{"formula": "CaMgS2", "sg": "P4/mmm", "xc": "r2SCAN", "unit cell volume [Å³]": 82.34, "number of atoms in the cell": 4}
{"formula": "EuAg8P4", "sg": "I4/m", "xc": "PBE+U", "unit cell volume (26 atoms) [Å³]": 513.2}
{"formula": "Pt2Zn4AlSi", "sg": "P-6m2", "xc": "PET-OMAD-S (machine-learned potential)", "unit cell volume (8 atoms) [Å³]": 120.7, "volume per atom [Å³]": 15.08}
{"formula": "In2AlGaN3As", "sg": "Cm", "xc": "LDA", "unit cell volume [Å³]": 247.2, "number of formula units Z": 2, "volume per atom [Å³]": 15.45}
{"formula": "Mn11Si5", "sg": "Pm-3m", "xc": "r2SCAN", "unit cell volume [Å³]": 177.6, "number of formula units Z": 1}
{"formula": "Mg2Ni2Ga3", "sg": "C2/m", "xc": "PBEsol", "unit cell volume [Å³]": 213.4, "number of atoms in the cell": 14}
{"formula": "Ga5N2As3", "sg": "I-4m2", "xc": "PET-OMat-S (machine-learned potential)", "unit cell volume (20 atoms) [Å³]": 363.7, "volume per atom [Å³]": 18.19}
{"formula": "LiSbSe2", "sg": "R-3m", "xc": "r2SCAN+rVV10", "unit cell volume (hexagonal axes) [Å³]": 273.6, "number of atoms in the cell": 12}
{"formula": "NbPd", "sg": "P2/m", "xc": "SCAN", "unit cell volume (6 atoms) [Å³]": 95.54}
{"formula": "ScIn4S7", "sg": "C2/m", "xc": "r2SCAN+rVV10", "unit cell volume (24 atoms) [Å³]": 534.7}
{"formula": "IrCo2PtSi4", "sg": "Pmmm", "xc": "PBEsol", "unit cell volume (8 atoms) [Å³]": 97.40}
{"formula": "UB4", "sg": "P4/mbm", "xc": "SCAN", "unit cell volume (Z = 4) [Å³]": 193.8}